DFT results

ReK3H6 in #225 by r2SCAN meta-GGA => largest local magnetic moment (spin contribution) 1.914 μ_B
Li2RuBr6 in R-3 by r2SCAN meta-GGA => largest local magnetic moment (spin contribution) 1.438 μ_B